According to PBEsol, a (2 0 1) slab of epsilon-iron monosilicide (spin polarisation off) has an E_surf of 2.7 J m-2.